Calculated properties

According to r2SCAN+U, tetragonal CrYO4 (No. 98) has an E_f of -2.79 eV/atom.
At the derived from G0W0 from HSE06 level, rhombohedral ordered Cd0.8Zn0.2S (No. 160) shows a ΔE_g (G₀W₀ − HSE06) of 0.49 eV.
According to r2SCAN+rVV10, ZrSeS/PtSeS bilayer has a binding energy between the layers of 14.12 meV/Å^2, a van der Waals gap of 3.283 Å and a potential step due to the interface dipole of -0.014 eV.
According to r²SCAN, hexagonal InSc4C2S (No. 187) has an imaginary dielectric function ε_2 (interband only) at 3 eV of 8.2 and an imaginary dielectric function ε_2 (interband only) at 5 eV of 8.0.
According to r2SCAN + SOC, conduction-band electrons in orthorhombic Sn2Sr3O7 (No. 63) has a thermopower at room temperature for a doping level of 1e+18 cm⁻³ of -383 μV/K, a thermopower at room temperature for a doping level of 1e+19 cm⁻³ of -195 μV/K and a thermopower at room temperature for a doping level of 1e+20 cm⁻³ of -61 μV/K.
According to HSE, tetragonal MoTaO4(110) surface (No. 109) (9.7 Å thick) has a surface ionization energy of 5.47 eV.
At the r²SCAN level, orthorhombic CrSc3C4 (No. 71) shows an E_f of -0.55 eV/atom.
At the r2SCAN+rVV10 level, trigonal Pm2TeS2 (No. 164) shows a m_h (∥ ab) of 0.63 mₑ and a m_h* along c of 0.44 mₑ.